Formula	Space group	System	Theory	Remark	Result
monoclinic Ca₂N₂F	C2/c, no. 15	T = 300 K	r²SCAN	metallic, and in good metals electrons carry most of the heat; the lattice part leaves out scattering by electrons, so may be too high	lattice thermal conductivity 7.8 W/(m·K); lattice contribution to thermal conductivity in the isotopically pure limit 7.9 W/(m·K); lattice thermal conductivity of a polycrystal with 100 nm grains 5.6 W/(m·K); thermal diffusivity due to phonons 3.5 mm²/s; CV per unit volume 2.26 MJ/(m³ K); heat-capacity-weighted anharmonic phonon linewidth as a percentage of frequency 1.4
hexagonal SnPt₂Y	P6₃/mmc, no. 194	-	r²SCAN	-	shear elastic modulus 54.1 GPa; E-modulus 144 GPa; Poisson ratio 0.33; mass per unit volume 12.3 g cm⁻³; bulk modulus −V(∂P/∂V) 139 GPa; elastic anisotropy (universal index) 0.09